Simulation summary

Crystal, Space group, Functional, Conventional cell volume (hexagonal axes) [Å³], Number of formula units Z
NaTmS2, R-3m, r2SCAN meta-GGA, 262.7, 3